| formula | space group | case | theory | remark | result |
|---|---|---|---|---|---|
| silver aluminum sulfide (110) (I-42d) grown on zinc sulfide (110) (F-43m) | - | - | hybrid DFT (HSE06) | this method missed its lab check | valence band offset E<sub>v</sub>(film) − E<sub>v</sub>(substrate) 0.31 eV; conduction band offset E<sub>c</sub>(film) − E<sub>c</sub>(substrate) 0.09 eV |
| nickel(II) metavanadate | C2/m | - | r²SCAN+U | - | mean combined spin moment of each Ni atom and the polarization it induces 2 μ_B |
| CuMn3Cr8Se16 | R3m | - | DFT (r2SCAN) | - | shear modulus 27.1 GPa; Young modulus 72.7 GPa; Poisson's coefficient ν 0.34; mass density 5.34 g cm⁻³; bulk modulus 75.7 GPa; universal elastic anisotropy index 0.11 |
| NbAgIn<sub>2</sub> | P4/mmm | - | DFT (r2SCAN) | - | plasma energy 4.12 eV; √⟨v_F²⟩ 7.14 ×10⁵ m/s; electrical resistivity times electron MFP 22.7 ×10⁻¹⁶ Ω m²; smallest principal plasma frequency 4.05 eV; maximum plasma frequency 4.25 eV; best-axis ρλ 21.9 ×10⁻¹⁶ Ω m² |
| K2BaZn2S4 | C2/m | - | r²SCAN+rVV10 | - | formation energy per atom -1.42 eV per atom |
| ZrV<sub>2</sub>S<sub>4</sub>Se<sub>2</sub> | P-3m1 | biaxial ε<sub>∥</sub> = -1.5%, (0001) plane | HISS | - | calculated bandgap 0.00 eV |
| Bi<sub>2</sub>CuScSe<sub>5</sub> | Cmc2<sub>1</sub> | - | r²SCAN+rVV10 | - | formation energy per atom -0.79 eV per atom |
| SrIr<sub>2</sub>Si<sub>2</sub> | P4/nmm | - | BLYP | doubtful: it includes the strain energy of another functional's geometry | formation energy per atom -0.79 eV per atom |